Simulation summary

[r²SCAN] Chevrel-phase BaMo6S8, single silicon impurity atom (remark: it replaces S): solution enthalpy at the solid solubility limit = 2.01 eV, solute-induced volume change = -3.4 Å³ per solute atom
[r2SCAN+rVV10] hexagonal Sb2Te, single molybdenum impurity atom (remark: it replaces Sb): solution enthalpy at the solid solubility limit = 0.90 eV, solute-induced volume change = -10.4 Å³ per solute atom, solute magnetic moment = 2.1 μ_B
[r²SCAN] Ti6O in P-31c, dilute As solute (remark: it replaces Ti): solution enthalpy at the solid solubility limit = 2.32 eV, solute-induced volume change = -1.5 Å³ per solute atom
[r²SCAN] hexagonal WC in P-6m2, dilute Sr solute on W's site: solution enthalpy at the solid solubility limit = 8.73 eV, solute-induced volume change = 10.4 Å³ per solute atom
[r²SCAN] CrB-type VB, single molybdenum impurity atom (remark: it replaces V): solution enthalpy at the solid solubility limit = 0.00 eV, solute-induced volume change = 2.9 Å³ per solute atom
[r²SCAN] orthorhombic Bi2 Ti1 in Fddd, no. 70, single aluminum impurity atom (remark: it replaces Bi): solution enthalpy at the solid solubility limit = 0.66 eV, solute-induced volume change = -9.1 Å³ per solute atom
[r²SCAN] φ-Mn3Al10, single silicon impurity atom (remark: it replaces Al): solution enthalpy at the solid solubility limit = 0.04 eV, solute-induced volume change = -5.7 Å³ per solute atom
[r²SCAN] tetragonal Ni1 Sn3 Sr1 in I4mm, no. 107, single selenium impurity atom (remark: it replaces Sn): solution enthalpy at the solid solubility limit = 1.83 eV, solute-induced volume change = -0.3 Å³ per solute atom
[r²SCAN] famatinite Cu3SbS4 in I-42m, no. 121, single silicon impurity atom (remark: it replaces Sb): solution enthalpy at the solid solubility limit = -0.15 eV, solute-induced volume change = -17.4 Å³ per solute atom
[r²SCAN] cubic Cu3 Mn1 in Pm-3m, no. 221, single tin impurity atom (remark: it replaces Mn): solution enthalpy at the solid solubility limit = 0.03 eV, solute-induced volume change = 6.3 Å³ per solute atom
[r²SCAN] orthorhombic Pd3 Te2 in Cmcm, no. 63, single silicon impurity atom (remark: it replaces Te): solution enthalpy at the solid solubility limit = 0.51 eV, solute-induced volume change = -10.1 Å³ per solute atom
[r²SCAN] Co2MnAl in Fm-3m, dilute Ga solute (remark: it replaces Al): solution enthalpy at the solid solubility limit = 0.00 eV, solute-induced volume change = 0.5 Å³ per solute atom